Simulation summary

With r2SCAN+rVV10, we obtain for tungsten(IV) selenide (space group C2/m, monoclinic) an interband ε2 at 0.5 eV of 24, an interband ε2 at 0.75 eV of 19, an interband ε2 at 1 eV of 12, an interband ε2 at 1.25 eV of 7.9, an interband ε2 at 1.5 eV of 7.5 and an interband ε2 at 2 eV of 5.9.

Calculations on L12 Pt3Ni (space group Pm-3m, cubic) with PBEsol (remark: doubtful) yield a magnetization M of 0.32 Bohr magnetons per atom.

With r2SCAN, we obtain for Yb2CuGe6 (space group Amm2, orthorhombic) a density of 8.03 g/cm^3.

Calculations on Sr2Ni3PdSb4 (space group P-4m2, tetragonal) with r2SCAN yield a Ni–Sb nearest-neighbor distance of 2.55 Å, a Pd–Sb nearest-neighbor distance of 2.66 Å and a Sr–Ni nearest-neighbor distance of 3.39 Å.

With N12-SX, we obtain for ordered CdS0.5Se0.5 (space group Pmmn, orthorhombic) a calculated band gap of 0.49 eV.

Calculations on Cs3Rb3Cl2Br4 (space group C2, monoclinic) with MACE-MPA-0 (machine-learned potential) yield a modulus of rigidity (Hill average) of 5.89 GPa, a polycrystalline Young's modulus (Hill) of 15.24 GPa, a highest zone-center phonon frequency of the computed cell of 107.0 cm-1, a ΔH_mix relative to Cs3ClBr2 (Immm) and Rb3ClBr2 (Immm) of 4.714 meV/atom, a polycrystalline Poisson's ratio ν (Hill average) of 0.293 and a polycrystalline longitudinal elastic wave velocity vl of 2.480 km s⁻¹.

Calculations on ZrSi2 (space group P6222) with r2SCAN yield an ωp of 4.78 eV, a Fermi-surface rms average of vF of 6.10 ×10⁵ m/s, a resistivity–mean free path product (ρλ) of 13.6 ×10⁻¹⁶ Ω m², a lowest plasma frequency ωp of 4.16 eV, a ħω_p (max) of 5.06 eV and a ρλ product along the best axis of 12.1 ×10⁻¹⁶ Ω m².

With SCAN, we obtain for RuW3CN3 (space group P-6m2, hexagonal) a volume per atom of 10.1 Å³ per atom.

Calculations on KNaBeF4 (space group P2_1/m, monoclinic) with r2SCAN shifted to the HSE06 gap yield a direct absorption edge (α = 1 μm⁻¹) of 9.67 eV, a calculated absorption edge offset above Eg of 0.28 eV, a direct absorption edge (α = 10 μm⁻¹) of 10.22 eV, a linear absorption coefficient (direct transitions, 589 nm) of 0.00 per μm and an ideal solar cell efficiency for a 0.5 μm thick absorber with direct absorption only of 0.0 %.

Calculations on tetragonal TiAl3 (112) on a rhombohedral BaSnF6 (10-10) substrate with r2SCAN+rVV10 (remark: this method failed a lab check: work of separation) yield an ideal work of separation (W_sep) of 1.31 J/m^2.

Calculations on ScSbSeTe2 (space group C2/m) with LDA yield a CBM effective mass of 0.66 m0.

Calculations on Fe3Co4Ge2 (space group P-3m1, trigonal) with r2SCAN (remark: without LO-TO splitting) yield a highest Γ-point phonon frequency of 283 cm-1.

Calculations on the (100) Pd8Ge2Si surface (space group C2/m, monoclinic) with r2SCAN yield a surface formation energy of 1.34 J/m^2.

Calculations on ordered InP0.5Sb0.5 (space group C2/m, monoclinic) with LDA yield a lowest q = 0 optical phonon frequency ν_opt (minus sign if imaginary) of 81.09 cm-1.

With r2SCAN+U, we obtain for K2CuPd3F12 (space group C2/m) a distance to the convex hull of 61 meV/atom and a density of 3.83 g/cm^3.

With r2SCAN, we obtain for Cu3Sn (space group Pm-3m, cubic) a DOS at the Fermi level (SOC included) of 0.27 per eV per atom.